When GaAuNBr (space group R3m) is calculated with PET-OMAD-S (machine-learned potential), the conventional cell volume (hexagonal axes, Z = 3) is 206.5 Å³ and the volume per atom is 17.21 Å³.

When TaAlO4 (space group P1) is calculated with PET-MAD-S 1.6+D3(BJ) (machine-learned potential), the cell volume V (Z = 4) is 242.5 Å³ and the volume per atom is 10.11 Å³.

We ran r2SCAN on Zn2MgN2 (space group P-3m1) and found that its unit-cell volume (Z = 1) is 54.35 Å³.

We ran PW91 on wurtzite GaP and found that its unit cell volume (4 atoms) is 84.95 Å³.

We ran PBEsol on D022 Al3Ti and found that its volume of the conventional unit cell (8 atoms) is 124.5 Å³.

We ran r2SCAN on ZrNa2O3 (space group C2/c) and found that its unit-cell volume (Z = 8) is 595.7 Å³ and its volume per atom is 12.41 Å³.

When PbCa2BaO (space group P4/mmm) is calculated with PBEsol, the unit cell volume is 129.3 Å³ and the number of atoms in the cell is 5.

When D019 Co3Mo is calculated with SevenNet-0 (machine-learned potential), the volume of the conventional unit cell (8 atoms) is 92.58 Å³.

We ran HSE06 on NiPtRu4 (space group P3m1) and found that its unit cell volume is 79.14 Å³ and its number of atoms in the cell is 6.

We ran HSE06 on SnNaH (space group P21/m) and found that its volume of the conventional unit cell is 130.7 Å³ and its number of formula units Z is 2.

When RbScIn2Cl6 (space group R-3) is calculated with r2SCAN+rVV10, the unit-cell volume (hexagonal axes, 30 atoms) is 915.9 Å³.

When CdSmCsSe3 (space group Cmcm) is calculated with vdW-DF2, the unit cell volume (Z = 4) is 849.8 Å³.

When AlInSb2 (space group P-4m2) is calculated with LDA, the unit cell volume is 122.4 Å³ and the number of atoms in the cell is 4.

When Li2Ge2AsP (space group Pm) is calculated with HSE06, the volume of the conventional unit cell is 117.2 Å³, the number of atoms in the cell is 6 and the volume per atom is 19.53 Å³.

We ran PET-OMAD-S (machine-learned potential) on ZnYLiP2 (space group Pmmm) and found that its unit cell volume (5 atoms) is 81.08 Å³.

When SrZnCl4 (space group I41/a) is calculated with r2SCAN, the volume of the unit cell is 609.6 Å³, the number of atoms in the cell is 24 and the volume per atom is 25.40 Å³.